DFT results

With MACE-MPA-0 (machine-learned potential), we obtain for BaAl2ZrO6 (space group #14) (-2.4% biaxial strain parallel to (001)) an E_strained − E_unstrained of 8.521 meV/atom and a mean in-plane stress (negative in compression) of -4.053 GPa.
With DFT-HSE06, we obtain for Tl2PuTa3O12 (space group #166) a theoretical minimum direct band gap of 2.44 eV.
With r2SCAN+SOC, we obtain for Hg3SeS2 (space group #9) (remark: The undoped crystal's own electrons and holes change the coefficient by 10 μV/K or more up to 10¹⁹ per cm³ at 300 K, up to 10²⁰ at 600 K and up to 10²⁰ at 900 K, and the second set's often at heavier doping and lower temperature too. Those values, of which some even have their sign reversed, hang on the overlap, and on giving electrons and holes the same relaxation time. r2SCAN can close a real gap) an intrinsic thermopower at 300 K with a scattering rate proportional to the density of states of -51 μV/K, an intrinsic thermopower at 600 K with a scattering rate proportional to the density of states of -42 μV/K and an intrinsic thermopower at 900 K with a scattering rate proportional to the density of states of -38 μV/K.
Calculations on n-type conduction in cubic potassium cadmium fluoride (space group #221) with HSE06+SOC yield a (PF/τ)_max (300 K) of 2.9 ×10¹⁰ W/(m K² s), a (PF/τ)_max (600 K) of 8.1 ×10¹⁰ W/(m K² s) and a (PF/τ)_max (900 K) of 15 ×10¹⁰ W/(m K² s).
With DFT-r2SCAN, we obtain for Ca2Au5Sn (space group #107) a principal EFG component Vzz at the Ca site of 1.12 ×10²¹ V/m², an asymmetry parameter η of the Ca EFG tensor of 0.83, a magnitude of the Ca quadrupole coupling constant of 1.10 MHz, a highest Ca NQR frequency of 0.219 MHz, a principal EFG component Vzz at the Sn site of 3.75 ×10²¹ V/m² and an asymmetry parameter η of the Sn EFG tensor of 0.00.
With DFT-r2SCAN, we obtain for WPd4Au (space group #47) an elastic constant C11 of 342 GPa, an elastic constant C12 of 176 GPa, an elastic constant C13 of 122 GPa, an elastic constant C22 of 280 GPa, an elastic constant C23 of 161 GPa and an elastic constant C33 of 322 GPa.
With r2SCAN+D3, we obtain for 2H-molybdenum diselenide a unit-cell edge length a of 3.301 Å and a unit cell dimension c of 13.013 Å. As measured, it has a = 3.288, c = 12.92 Å (2H).
With r2SCAN+SOC, we obtain for n-type conduction in ordered AgInTe1.5S0.5 (space group #5) (remark: The undoped crystal's own electrons and holes change the coefficient by 10 μV/K or more up to 10¹⁸ per cm³ at 900 K, and the second set's often at heavier doping and lower temperature too. Those values hang on the gap, and on giving electrons and holes the same relaxation time. r2SCAN usually makes a gap too narrow. HSE06 gives these bands a gap of 0.94 eV) a (PF/τ)_max (300 K) of 1.1 ×10¹⁰ W/(m K² s), a (PF/τ)_max (600 K) of 2.9 ×10¹⁰ W/(m K² s) and a (PF/τ)_max (900 K) of 5.9 ×10¹⁰ W/(m K² s).
Calculations on Hf8C4N (space group #166) with DFT-r2SCAN yield a Hf 5d contribution to N(EF) in states per eV per Hf atom of 0.57, a C 2p contribution to N(EF) in states per eV per C atom of 0.064 and a N 2p contribution to N(EF) in states per eV per N atom of 0.11.
Calculations on CaYCuS3 (space group #62) with DFT-r2SCAN yield an elastic constant C44 of 35.4 GPa, an elastic constant C55 of 22.6 GPa and an elastic constant C66 of 35.3 GPa.
Calculations on Pt2SeS (space group P-4m2) with derived from DFT (r2SCAN) yield a r²SCAN bandgap before the G₀W₀ correction of 0.59 eV.
With r2SCAN+rVV10, we obtain for Pb substituting for In (site 1 of 5) in In5Ga2P2As5 (space group Cm) (1 in 20) (remark: doubtful) a net magnetic moment of the simulation cell (spin only) of 0.333 μB and a largest local magnetic moment (spin contribution) of 0.041 μB.